Simulation summary

Q: What does r2SCAN give for LiAlSi (F-43m)?
A: The volume of the conventional unit cell (Z = 4) is 207.0 Å³.

Q: What does PBEsol give for the Zr-Zn compound Zr5Zn (P4/mmm, No. 123)?
A: The cell volume V is 125.2 Å³, the number of formula units Z is 1 and the volume per atom is 20.87 Å³.

Task: estimate the SevenNet-0 (machine-learned potential) result for TaNbW2Ru4Co8 (I4mm, No. 107).
Answer: unit cell volume 414.6 Å³, number of formula units Z 2 and volume per atom 12.96 Å³

Task: estimate the PBEsol result for cubic PdSe2.
Answer: unit cell volume (Z = 4) 232.7 Å³

Task: estimate the optB86b-vdW result for TiTaSe (titanium tantalum selenide) (P4/nmm, No. 129).
Answer: conventional cell volume (6 atoms) 109.7 Å³

Task: estimate the r2SCAN result for ZrNb5 (Cmmm).
Answer: unit-cell volume (Z = 2) 225.0 Å³

Q: What does r2SCAN+U give for Al3VO6 (R3)?
A: The cell volume (hexagonal axes, Z = 3) is 268.2 Å³.

Q: What does r2SCAN+U give for LiCo8O16 (lithium cobalt oxide) (P1, No. 1)?
A: The volume of the conventional unit cell (Z = 1) is 259.5 Å³ and the volume per atom is 10.38 Å³.